Simulation summary

Q: What does r2SCAN give for Li3Cu2Be intermetallic (P-3m1, #164)?
A: The crystallographic density D_x is 3.56 g/cm3, the energy above the convex hull of competing phases is 105 meV/atom, the cohesion energy is 2.67 eV/atom and the N(E_F) is 0.36 per eV per atom.

Task: estimate the r2SCAN result for orthorhombic CaO3Ti.
Answer: crystallographic density D_x 4.05 g/cm3, energy above the convex hull of competing phases -32 meV/atom and cohesion energy 6.51 eV/atom
In experiments on CaO3Ti (Pnma), the density is 4.1 g/cm³ (orthorhombic).

Q: What does r2SCAN give for YNiGa2 intermetallic (Cmcm, #63)?
A: The crystallographic density D_x is 6.96 g/cm3, the energy above the convex hull of competing phases is 14 meV/atom, the cohesion energy is 4.31 eV/atom and the N(E_F) is 0.36 per eV per atom.

Q: What does r2SCAN+rVV10 give for F6LaSb (Amm2, #38)?
A: The crystallographic density D_x is 5.70 g/cm3, the energy above the convex hull of competing phases is 39 meV/atom and the cohesion energy is 5.04 eV/atom.

Task: estimate the r2SCAN+rVV10 result for IrSbTe (Pca21, #29).
Answer: crystallographic density D_x 11.06 g/cm3, energy above the convex hull of competing phases -104 meV/atom and cohesion energy 4.79 eV/atom
In the lab, IrSbTe (pyrite type, P213) shows a density of 11.2 g/cm³ (298 K, ordered, X-ray density).

Task: estimate the r2SCAN+rVV10 result for Cl2F2Ti (I4/mmm, #139).
Answer: crystallographic density D_x 2.51 g/cm3, energy above the convex hull of competing phases 34 meV/atom and cohesion energy 4.60 eV/atom

Q: What does PBE give for the titanium tin sulfide Ti5SnS4 (R-3m, #166)?
A: The crystallographic density D_x is 5.06 g/cm3, the energy above the convex hull of competing phases is 77 meV/atom, the cohesion energy is 5.37 eV/atom and the N(E_F) is 0.81 per eV per atom.

Q: What does PBE give for TmCu4In (F-43m)?
A: The crystallographic density D_x is 9.55 g/cm3, the energy above the convex hull of competing phases is -49 meV/atom and the N(E_F) is 0.09 per eV per atom.

Task: estimate the LDA result for PtCuBe2 intermetallic (Fm-3m, #225).
Answer: crystallographic density D_x 11.29 g/cm3 and N(E_F) 0.30 per eV per atom

Q: What does r2SCAN give for the thallium hafnium sulfide Tl2HfS3 (C2/m, #12)?
A: The crystallographic density D_x is 7.36 g/cm3, the energy above the convex hull of competing phases is 47 meV/atom and the cohesion energy is 4.36 eV/atom.

Task: estimate the r2SCAN result for CaCoNi2 intermetallic (R-3m, #166).
Answer: crystallographic density D_x 6.15 g/cm3, energy above the convex hull of competing phases 68 meV/atom, cohesion energy 4.05 eV/atom and N(E_F) 0.79 per eV per atom

Q: What does r2SCAN give for KPbIF4 (I4mm)?
A: The crystallographic density D_x is 5.17 g/cm3 and the cohesion energy is 3.41 eV/atom.